{"compound": "Ca6PS4", "space_group": "Cmcm, No. 63", "method": "r2SCAN", "net magnetization [T]": 0.043, "Fermi-level spin polarization [%]": 10}
{"compound": "tantalum titanium germanide TaTi3Ge2", "space_group": "I4mm, No. 107", "method": "vdW-DF3-opt2", "volume per atom [Å^3/atom]": 16.0}